First-principles data

monoclinic La<sub>2</sub>CoHfO<sub>6</sub> (P2<sub>1</sub>/c), at a temperature of 300 K / r2SCAN+U / median free path ℓ of the phonons that carry heat: 48 nm / median group velocity of heat-carrying phonons: 2.6 km/s / κ-weighted median phonon relaxation time: 13 ps
Sr4Mg3Al (P4/mmm) / r²SCAN (remark: metallic, and in good metals electrons carry most of the heat) / Pugh ratio (K/G): 1.54 / speed of longitudinal sound waves: 4.01 km/s / transverse sound velocity: 2.36 km/s / mean sound velocity v<sub>m</sub>: 2.62 km/s / Debye temperature T<sub>D</sub>: 238 K / κ<sub>L</sub>,min: 0.45 W/m·K